We ran HSE06 on CuAlGeSiP₄ (I4̄) and found that its computed least direct gap is 1.71 eV and its computed band gap with spin-orbit coupling is 1.47 eV.

When alpha-arsenic tritelluride is calculated with r2SCAN, corrected for spin-orbit coupling, the computed least direct gap is 0.49 eV. As measured, it has a band gap of 1.0 eV (monoclinic, 0 K).

When Cs6PbF8 (R-3) is calculated with HSE06, the computed least direct gap is 6.21 eV, the computed band gap with spin-orbit coupling is 5.72 eV and the computed least direct gap with spin-orbit coupling is 5.73 eV.

When barium tetragermanate (BaGe₄O₉) (C2) is calculated with HSE06, the computed least direct gap is 4.89 eV, the computed band gap with spin-orbit coupling is 4.89 eV, the density is 5.19 g/cm³ and the energy above competing phases is 26 meV/atom. Measurements on BaGe4O9 (hexagonal) find a density of 5.09 g/cm³.

When Tl₂CeP₂S₇ (P2₁/c) (cell and ions relaxed in r2SCAN+rVV10) is calculated with r2SCANh, the computed least direct gap is 2.69 eV.

We ran HSE06 on Na₂ZrTeSe₂ (C2/m) and found that its computed least direct gap is 2.03 eV, its computed band gap with spin-orbit coupling is 1.50 eV and its computed least direct gap with spin-orbit coupling is 1.91 eV.

We ran HSE06 on MgCdBr4 (C2/m) and found that its computed least direct gap is 4.48 eV and its computed band gap with spin-orbit coupling is 4.26 eV.

When Rb₂CaP₄O₁₂ (I4̄) is calculated with HSE06, the computed least direct gap is 7.70 eV and the computed band gap with spin-orbit coupling is 7.61 eV.

When KZnScCl₆ (P3̄1c) is calculated with r2SCAN+rVV10, the computed least direct gap is 4.19 eV.

We ran r2SCAN+rVV10 on CaSn₄Te₅ (Immm) and found that its computed least direct gap is 0.50 eV and its computed band gap with spin-orbit coupling is 0.25 eV.

When Cu₂Mn(AsO₄)₂ (P1̄) is calculated with r2SCAN+U, the computed least direct gap is 1.08 eV.

When NaLi₂NpCl₆ (R3) is calculated with HSE06, the computed least direct gap is 3.87 eV.